Simulation summary

Sc3FeGa3Sn2 [P-62m] by r2SCAN (remark: metallic, and in good metals electrons carry most of the heat) -> bulk over shear modulus 1.63, longitudinal sound speed 4.89 km/s, transverse sound speed 2.84 km/s, mean sound speed 3.15 km/s, Debye temperature 350 K, minimum lattice thermal conductivity 0.82 W/(m K)
Ba4AuN [Cmcm] by r2SCAN (remark: metallic, and in good metals electrons carry most of the heat) -> bulk over shear modulus 2.26, longitudinal sound speed 2.17 km/s, transverse sound speed 1.15 km/s, mean sound speed 1.28 km/s, Debye temperature 110 K, minimum lattice thermal conductivity 0.21 W/(m K)
Sr2In3Ge [Cm] by r2SCAN (remark: metallic, and in good metals electrons carry most of the heat) -> bulk over shear modulus 1.96, longitudinal sound speed 3.45 km/s, transverse sound speed 1.90 km/s, mean sound speed 2.12 km/s, Debye temperature 206 K, minimum lattice thermal conductivity 0.43 W/(m K)
ZrV4Ru5 [P4/mmm] by r2SCAN (remark: metallic, and in good metals electrons carry most of the heat) -> bulk over shear modulus 2.58, longitudinal sound speed 6.13 km/s, transverse sound speed 3.10 km/s, mean sound speed 3.47 km/s, Debye temperature 427 K, minimum lattice thermal conductivity 1.2 W/(m K)
TiNb2Te4 [C2/m] by r2SCAN (remark: metallic, and in good metals electrons carry most of the heat) -> bulk over shear modulus 1.62, longitudinal sound speed 4.16 km/s, transverse sound speed 2.42 km/s, mean sound speed 2.69 km/s, Debye temperature 275 K, minimum lattice thermal conductivity 0.59 W/(m K)
RbAuO [I4/mmm] by r2SCAN -> bulk over shear modulus 2.37, longitudinal sound speed 2.65 km/s, transverse sound speed 1.37 km/s, mean sound speed 1.54 km/s, Debye temperature 159 K, minimum lattice thermal conductivity 0.36 W/(m K)
Cu7Zn2 [P-62m] by r2SCAN (remark: metallic, and in good metals electrons carry most of the heat) -> bulk over shear modulus 3.41, longitudinal sound speed 4.80 km/s, transverse sound speed 2.20 km/s, mean sound speed 2.48 km/s, Debye temperature 324 K, minimum lattice thermal conductivity 0.98 W/(m K)
CaIrZnAl [C2/m] by r2SCAN (remark: metallic, and in good metals electrons carry most of the heat) -> bulk over shear modulus 1.85, longitudinal sound speed 3.78 km/s, transverse sound speed 2.12 km/s, mean sound speed 2.36 km/s, Debye temperature 260 K, minimum lattice thermal conductivity 0.61 W/(m K)
Ni12GaSn3 [P4/mmm] by r2SCAN (remark: metallic, and in good metals electrons carry most of the heat) -> bulk over shear modulus 2.15, longitudinal sound speed 5.64 km/s, transverse sound speed 3.02 km/s, mean sound speed 3.37 km/s, Debye temperature 436 K, minimum lattice thermal conductivity 1.2 W/(m K)
tantalum ditelluride [R-3m] by r²SCAN+rVV10 (remark: metallic, and in good metals electrons carry most of the heat) -> bulk over shear modulus 1.55, longitudinal sound speed 2.71 km/s, transverse sound speed 1.59 km/s, mean sound speed 1.77 km/s, Debye temperature 174 K, minimum lattice thermal conductivity 0.36 W/(m K)
NdRu2Si2 [I4/mmm] by r2SCAN (remark: metallic, and in good metals electrons carry most of the heat) -> bulk over shear modulus 1.63, longitudinal sound speed 5.78 km/s, transverse sound speed 3.36 km/s, mean sound speed 3.73 km/s, Debye temperature 429 K, minimum lattice thermal conductivity 1.0 W/(m K)
NiTi3V2(PO4)6 [R3] by r²SCAN+U -> bulk over shear modulus 2.09, longitudinal sound speed 8.25 km/s, transverse sound speed 4.46 km/s, mean sound speed 4.98 km/s, Debye temperature 645 K, minimum lattice thermal conductivity 1.8 W/(m K)
Sc2RuSnC [P4/mmm] by r2SCAN (remark: metallic, and in good metals electrons carry most of the heat) -> bulk over shear modulus 2.05, longitudinal sound speed 5.92 km/s, transverse sound speed 3.22 km/s, mean sound speed 3.59 km/s, Debye temperature 419 K, minimum lattice thermal conductivity 1.1 W/(m K)
Lu2Te5O13 [P-1] by r²SCAN+rVV10 -> bulk over shear modulus 1.48, longitudinal sound speed 3.79 km/s, transverse sound speed 2.26 km/s, mean sound speed 2.50 km/s, Debye temperature 305 K, minimum lattice thermal conductivity 0.77 W/(m K)
Ca5Pd2Bi [I4/mcm] by r2SCAN (remark: metallic, and in good metals electrons carry most of the heat) -> bulk over shear modulus 2.10, longitudinal sound speed 3.69 km/s, transverse sound speed 1.99 km/s, mean sound speed 2.22 km/s, Debye temperature 217 K, minimum lattice thermal conductivity 0.46 W/(m K)
ZnAl2Se3S [P1] by r2SCAN -> bulk over shear modulus 1.64, longitudinal sound speed 4.62 km/s, transverse sound speed 2.68 km/s, mean sound speed 2.98 km/s, Debye temperature 310 K, minimum lattice thermal conductivity 0.68 W/(m K)
Ba3Zn2In2 [C2/m] by r2SCAN (remark: metallic, and in good metals electrons carry most of the heat) -> bulk over shear modulus 2.18, longitudinal sound speed 2.78 km/s, transverse sound speed 1.48 km/s, mean sound speed 1.66 km/s, Debye temperature 150 K, minimum lattice thermal conductivity 0.30 W/(m K)
Nb3S4 [C2/m] by r2SCAN -> bulk over shear modulus 1.67, longitudinal sound speed 6.08 km/s, transverse sound speed 3.51 km/s, mean sound speed 3.89 km/s, Debye temperature 442 K, minimum lattice thermal conductivity 1.1 W/(m K)
C8H8Br2 [P21/c] by r²SCAN+rVV10 -> bulk over shear modulus 1.76, longitudinal sound speed 3.13 km/s, transverse sound speed 1.78 km/s, mean sound speed 1.98 km/s, Debye temperature 264 K, minimum lattice thermal conductivity 0.75 W/(m K)
C12H12Na2O14Rb2 [P-1] by r²SCAN+rVV10 -> bulk over shear modulus 1.76, longitudinal sound speed 4.26 km/s, transverse sound speed 2.42 km/s, mean sound speed 2.69 km/s, Debye temperature 364 K, minimum lattice thermal conductivity 1.0 W/(m K)
Al4SiO8 [C2/m] by r2SCAN -> bulk over shear modulus 1.71, longitudinal sound speed 10.1 km/s, transverse sound speed 5.80 km/s, mean sound speed 6.45 km/s, Debye temperature 906 K, minimum lattice thermal conductivity 2.7 W/(m K)
C9H10NO12Pr [P-1] by r²SCAN+rVV10 -> bulk over shear modulus 2.09, longitudinal sound speed 4.67 km/s, transverse sound speed 2.52 km/s, mean sound speed 2.82 km/s, Debye temperature 398 K, minimum lattice thermal conductivity 1.2 W/(m K)
Pd8Se [I4/mmm] by r2SCAN (remark: metallic, and in good metals electrons carry most of the heat) -> bulk over shear modulus 7.70, longitudinal sound speed 4.21 km/s, transverse sound speed 1.40 km/s, mean sound speed 1.59 km/s, Debye temperature 191 K, minimum lattice thermal conductivity 0.64 W/(m K)
NbNi9Al2 [P4/mmm] by r2SCAN (remark: metallic, and in good metals electrons carry most of the heat) -> bulk over shear modulus 2.04, longitudinal sound speed 6.51 km/s, transverse sound speed 3.54 km/s, mean sound speed 3.95 km/s, Debye temperature 524 K, minimum lattice thermal conductivity 1.5 W/(m K)
SrAu2Zn9 [I41/amd] by r2SCAN (remark: metallic, and in good metals electrons carry most of the heat) -> bulk over shear modulus 2.21, longitudinal sound speed 4.03 km/s, transverse sound speed 2.14 km/s, mean sound speed 2.39 km/s, Debye temperature 278 K, minimum lattice thermal conductivity 0.71 W/(m K)
NbP3O9 [Cc] by r2SCAN -> bulk over shear modulus 1.64, longitudinal sound speed 5.09 km/s, transverse sound speed 2.95 km/s, mean sound speed 3.27 km/s, Debye temperature 408 K, minimum lattice thermal conductivity 1.1 W/(m K)
K2ZrSi3O9·H2O [P212121] by r2SCAN -> bulk over shear modulus 1.35, longitudinal sound speed 5.79 km/s, transverse sound speed 3.54 km/s, mean sound speed 3.91 km/s, Debye temperature 486 K, minimum lattice thermal conductivity 1.3 W/(m K)
CsCO2N6 [P21/c] by r2SCAN -> bulk over shear modulus 3.05, longitudinal sound speed 2.65 km/s, transverse sound speed 1.26 km/s, mean sound speed 1.42 km/s, Debye temperature 169 K, minimum lattice thermal conductivity 0.46 W/(m K)
C13H14Cl2SiZr [P-1] by r²SCAN+rVV10 -> bulk over shear modulus 1.67, longitudinal sound speed 3.55 km/s, transverse sound speed 2.05 km/s, mean sound speed 2.27 km/s, Debye temperature 307 K, minimum lattice thermal conductivity 0.87 W/(m K)
Bi3SbS6 [P21/m] by r²SCAN+rVV10 -> bulk over shear modulus 2.91, longitudinal sound speed 2.86 km/s, transverse sound speed 1.39 km/s, mean sound speed 1.56 km/s, Debye temperature 157 K, minimum lattice thermal conductivity 0.36 W/(m K)
La3Cu2Al3 [Cmcm] by r2SCAN (remark: metallic, and in good metals electrons carry most of the heat) -> bulk over shear modulus 1.81, longitudinal sound speed 3.86 km/s, transverse sound speed 2.17 km/s, mean sound speed 2.42 km/s, Debye temperature 253 K, minimum lattice thermal conductivity 0.56 W/(m K)
Zn2SnF6 [P-31m] by r2SCAN -> bulk over shear modulus 3.35, longitudinal sound speed 4.73 km/s, transverse sound speed 2.19 km/s, mean sound speed 2.46 km/s, Debye temperature 304 K, minimum lattice thermal conductivity 0.87 W/(m K)